Simulation summary

Calculations on Ir₂Pt (Pnma) with hybrid DFT (HSE06) yield a unit cell volume (Z = 4) of 172.3 Å³.

With DFT (r2SCAN), we obtain for lutetium scandium oxide (P6₃cm) a unit-cell volume (Z = 6) of 387.3 Å³.

Calculations on SiSn (P-4m2) with GFN1-xTB (tight binding) yield a unit-cell volume of 216.2 Å³ and a number of atoms in the cell of 8.

Calculations on vanadium disilicide (I4/mmm) with DFT-LDA yield a volume of the conventional unit cell (Z = 2) of 74.06 Å³.

Calculations on LuYBr6 (Amm2) with r2SCAN+rVV10 yield a unit cell volume of 447.0 Å³, a number of atoms in the cell of 16 and a volume per atom of 27.94 Å³.

With r2SCAN+U, we obtain for NaUO₂Cl₂ (Amm2) a volume of the unit cell (12 atoms) of 285.2 Å³.

With DFT (r2SCAN), we obtain for Nb2Pd (I4/mcm) a volume of the conventional unit cell of 209.3 Å³, a number of formula units Z of 4 and a volume per atom of 17.44 Å³.

With PET-OMat-S (machine-learned potential), we obtain for Pd4GeSi3 (R3) a unit-cell volume (hexagonal axes) of 359.8 Å³, a number of formula units Z of 3 and a volume per atom of 14.99 Å³.

With PBEsol+U, we obtain for TaVO5 (P2/m) a unit cell volume (Z = 2) of 156.8 Å³.

With LAK, we obtain for Sr₄Ir₄AlSnSi₂ (I4mm) a unit cell volume (24 atoms) of 581.7 Å³ and a volume per atom of 24.24 Å³.

With DFT (r2SCAN), we obtain for HfZr₂N₃ (P3̄m1) a cell volume (6 atoms) of 71.27 Å³.

Calculations on K₂Ag₃Cl₈ (P4/mmm) with r2SCAN+rVV10 yield a volume of the unit cell (13 atoms) of 329.4 Å³.

Calculations on LaTlSeTe (R3m) with DFT (PBEsol) yield a cell volume V (hexagonal axes) of 400.3 Å³ and a number of atoms in the cell of 12.

Calculations on Li₂TiAs₂ (P3̄m1) with r2SCAN+rVV10 yield a conventional cell volume of 84.45 Å³ and a number of atoms in the cell of 5.

Calculations on Na₂ScSbS₄ (P2/m) with DFT-LDA yield a volume of the unit cell (8 atoms) of 162.4 Å³ and a volume per atom of 20.30 Å³.

With hybrid DFT (HSE06), we obtain for CaBi₂O₆ (P3̄1m) a cell volume of 132.3 Å³, a number of formula units Z of 1 and a volume per atom of 14.70 Å³.